DFT results

Within r2SCAN+rVV10, La4BBrCl4 (space group C2/m, No. 12) is found to have a 5d orbital population per La atom (occupied states) of 1.9, an occupied La 5d band centre relative to EF of -2.62 eV, a 4f orbital population per La atom (occupied states) of 0.1, an occupied La 4f band centre relative to EF of -2.78 eV, a 2p orbital population per B atom (occupied states) of 2.4 and an occupied B 2p band centre relative to EF of -1.00 eV.

Ra4CaS5 (space group R-3m) was studied in r2SCAN+rVV10, where its 3p orbital population per S atom (occupied states) equals 5.5 and its DOS-weighted average of E − E_VBM over occupied S 3p states equals -0.82 eV.

Ba2MnPt4Sn3 (space group P-4m2) was studied in r²SCAN, where its 5s orbital population per Sn atom (occupied states) equals 1.6, its occupied Sn 5s band centre relative to EF equals -7.61 eV, its 5p orbital population per Sn atom (occupied states) equals 3.0 and its occupied Sn 5p band centre relative to EF equals -3.13 eV.

YSnBr5 (space group P21/m, No. 11) was studied in r2SCAN+rVV10, where its 4d orbital population per Y atom (occupied states) equals 1.7, its 5s orbital population per Sn atom (occupied states) equals 2.0, its DOS-weighted average of E − E_VBM over occupied Sn 5s states equals -4.67 eV, its 5p orbital population per Sn atom (occupied states) equals 1.4, its 4p orbital population per Br atom (occupied states) equals 5.3 and its DOS-weighted average of E − E_VBM over occupied Br 4p states equals -2.13 eV.

LaAgGa (space group Pmma) was studied in r²SCAN, where its 5d orbital population per La atom (occupied states) equals 2.1, its occupied La 5d band centre relative to EF equals -2.01 eV, its 4f orbital population per La atom (occupied states) equals 0.1, its occupied La 4f band centre relative to EF equals -1.49 eV, its 4d orbital population per Ag atom (occupied states) equals 9.8 and its occupied Ag 4d band centre relative to EF equals -5.13 eV.

Within r2SCAN+rVV10, NaTlBaCl6 (space group P312, No. 149) is found to have a 6s orbital population per Tl atom (occupied states) of 1.0, a DOS-weighted average of E − E_VBM over occupied Tl 6s states of -5.33 eV, a 6p orbital population per Tl atom (occupied states) of 1.3, a 5p orbital population per Ba atom (occupied states) of 6.0, a DOS-weighted average of E − E_VBM over occupied Ba 5p states of -10.42 eV and a 3p orbital population per Cl atom (occupied states) of 5.6.

Within r2SCAN+rVV10, Ba3InAs3 (space group Pnma, No. 62) is found to have a 5p orbital population per Ba atom (occupied states) of 6.0, a DOS-weighted average of E − E_VBM over occupied Ba 5p states of -13.16 eV, a 5s orbital population per In atom (occupied states) of 1.1, a DOS-weighted average of E − E_VBM over occupied In 5s states of -5.75 eV, a 5p orbital population per In atom (occupied states) of 2.0 and a 4s orbital population per As atom (occupied states) of 1.7.

AgIr5S8 (space group F-43m, No. 216) was studied in r²SCAN, where its 4d orbital population per Ag atom (occupied states) equals 9.7, its occupied Ag 4d band centre relative to EF equals -4.32 eV, its 5d orbital population per Ir atom (occupied states) equals 7.6, its occupied Ir 5d band centre relative to EF equals -3.10 eV, its 3p orbital population per S atom (occupied states) equals 4.4 and its occupied S 3p band centre relative to EF equals -4.84 eV.